Within r²SCAN+U, a neutral B vacancy in BiNi2BP2O10 in P21/m (B-rich) is found to have a variation of the total magnetic moment of 3 μ_B.

Within r²SCAN+U, the neutral point defect v_In in Sr3InCrO6 in R-3c (In-rich conditions) is found to have a variation of the total magnetic moment of 1 μ_B.